First-principles data

According to DFT (r2SCAN), BaZnSi (Pmmm) has a convex hull distance ΔE_hull of 43 meV/atom, an E_coh of 3.15 eV atom⁻¹, a total density of states (TDOS) at EF of 0.37 per eV per atom, a bare Sommerfeld coefficient of 2.58 mJ/(mol K²) and a density ρ of 4.77 g cm⁻³.
According to DFT (r2SCAN), Sc4SiPSe2 (P2/m) has a convex hull distance ΔE_hull of 22 meV/atom, an E_coh of 5.25 eV atom⁻¹, a total density of states (TDOS) at EF of 0.26 per eV per atom, a bare Sommerfeld coefficient of 4.80 mJ/(mol K²) and a density ρ of 4.09 g cm⁻³.
At the DFT (r2SCAN) level, Ca2TiRh4As3 (P-4m2) shows a convex hull distance ΔE_hull of 51 meV/atom, an E_coh of 4.84 eV atom⁻¹, a total density of states (TDOS) at EF of 0.48 per eV per atom, a bare Sommerfeld coefficient of 11.3 mJ/(mol K²) and a density ρ of 7.18 g cm⁻³.
At the DFT (PBEsol) level, Pb2SbI (R-3m) shows a softest optical mode frequency at q = 0 (negative if unstable) of 50.00 cm⁻¹, a coefficient of linear expansion at 300 K averaged over the three principal axes of 19.85 10⁻⁶/K, a Gruneisen gamma at 300 K of 1.805, a Cp (300 K) of 101.88 J/(mol K) and an entropy at 298.15 K of 222.16 J/(mol K).
At the r2SCAN+rVV10 level, WMo2Te2Se2S2 (P3m1) shows a convex hull distance ΔE_hull of 70 meV/atom, an E_coh of 4.70 eV atom⁻¹, a total density of states (TDOS) at EF of 0.04 per eV per atom, a bare Sommerfeld coefficient of 0.72 mJ/(mol K²), a density ρ of 7.19 g cm⁻³ and a heat of formation with spin-orbit effects included of -0.577 eV atom⁻¹.
At the DFT (r2SCAN) level, Ca2PdAu6 (P-3m1) shows a convex hull distance ΔE_hull of 29 meV/atom, an E_coh of 3.76 eV atom⁻¹, a total density of states (TDOS) at EF of 0.27 per eV per atom, a bare Sommerfeld coefficient of 5.76 mJ/(mol K²), a density ρ of 12.43 g cm⁻³ and a heat of formation with spin-orbit effects included of -0.568 eV atom⁻¹.
According to DFT (r2SCAN), La2ScCu2 (P4/mbm) has a convex hull distance ΔE_hull of 97 meV/atom, an E_coh of 4.02 eV atom⁻¹, a total density of states (TDOS) at EF of 1.01 per eV per atom, a bare Sommerfeld coefficient of 11.90 mJ/(mol K²) and a density ρ of 6.08 g cm⁻³.
At the DFT (r2SCAN) level, YNi3AlB (P6/mmm) shows a convex hull distance ΔE_hull of 0.0 meV/atom, an E_coh of 5.24 eV atom⁻¹, a total density of states (TDOS) at EF of 0.63 per eV per atom, a bare Sommerfeld coefficient of 8.94 mJ/(mol K²) and a density ρ of 6.51 g cm⁻³.
According to DFT (r2SCAN), PrYbS3 (Cmcm) (remark: 4f levels left out) has a total density of states (TDOS) at EF of 0.15 per eV per atom, a bare Sommerfeld coefficient of 1.70 mJ/(mol K²), a density ρ of 5.77 g cm⁻³, a total magnetic moment without the Pr 4f contribution of 0.00 μB per formula unit and a heat of formation with spin-orbit effects included of -2.230 eV atom⁻¹.
At the DFT (r2SCAN) level, Mg4P6N12Te (I-43m) shows a vibrational entropy at 50 K of 14 J/(mol K), a vibrational entropy at 100 K of 58 J/(mol K), a vibrational entropy at 200 K of 175 J/(mol K), a vibrational entropy at 298 K of 290 J/(mol K), a vibrational entropy at 600 K of 580 J/(mol K) and a vibrational entropy at 1000 K of 842 J/(mol K).
According to PBEsol+DMFT, LiScRhPt (F-43m) (on the lattice of MgScRhPt) has a Sommerfeld constant of 3.220 mJ/(mol K²).
According to r2SCAN+U, FePdPt2O6 (Cmmm) has a Cv (T = 50 K) of 24 J/(mol K), a Cv (T = 100 K) of 70 J/(mol K), a Cv (T = 200 K) of 139 J/(mol K), a Cv (T = 298 K) of 181 J/(mol K), a Cv (T = 600 K) of 228 J/(mol K) and a Cv (T = 1000 K) of 241 J/(mol K).